Simulation summary

| crystal | symmetry | functional | remark | result |
|---|---|---|---|---|
| In4CuAg2 | C2/m | MACE-MPA-0 (machine-learned potential) | - | unit cell volume 308.6 Å³; number of atoms in the cell 14 |
| AlB2-type NbB2 | P6/mmm | LDA | - | unit cell volume 26.84 Å³; number of formula units Z 1 |
| CoCl | P63/mmc | r2SCAN+rVV10 | - | unit cell volume (Z = 2) 62.24 Å³; volume per atom 15.56 Å³ |
| Mo2AlCuSe8 | P2 | PET-MAD-S 1.6 (machine-learned potential) | - | unit cell volume 247.1 Å³; number of atoms in the cell 12 |
| Li2ScCuAs2 | P3m1 | r2SCAN | - | unit cell volume (6 atoms) 92.16 Å³; volume per atom 15.36 Å³ |
| Ag2CdGeSeTe3 | Cm | HSE06 | - | unit cell volume (Z = 2) 494.0 Å³ |
| GeSi4C5 | Imm2 | r2SCAN | - | unit cell volume 212.6 Å³; number of formula units Z 2; volume per atom 10.63 Å³ |
| OsTaLiGe | F-43m | LDA | - | unit cell volume (16 atoms) 220.8 Å³ |
| FeCuRbBr5 | P1 | r2SCAN+U+rVV10 | - | unit cell volume 479.0 Å³; number of formula units Z 2; volume per atom 29.94 Å³ |
| Na2Cu(CO3)2·3H2O | P2_1/c | r2SCAN+U+rVV10 | - | unit cell volume 782.4 Å³; number of atoms in the cell 80; volume per atom 9.780 Å³ |
| ZnHf | Pm-3m | PBEsol | - | unit cell volume (2 atoms) 34.48 Å³ |
| CrPtO3 | R-3 | PBE+U | - | unit cell volume (hexagonal axes) 339.6 Å³; number of formula units Z 6 |
| Ru4CoPtNi2 | P4/mmm | r2SCAN | doubtful | unit cell volume (Z = 1) 102.3 Å³ |
| In4GaAs4P | Imm2 | r2SCAN | - | unit cell volume (20 atoms) 533.9 Å³ |
| PdRh9V2 | P4/mmm | r2SCAN | - | unit cell volume (Z = 1) 163.6 Å³ |
| Sn2KAs2 | P6_3/mmc | r2SCAN+rVV10 | - | unit cell volume (10 atoms) 280.1 Å³; volume per atom 28.01 Å³ |